Computed values

Formula, Symmetry, Functional, Birefringence, Refractive index
Si2C5, #33, "r²SCAN, of the electrons alone, at long wavelengths", 0.289, 2.637
CaAlO(BO3), #15, "r²SCAN, of the electrons alone, at long wavelengths", 0.050, 1.596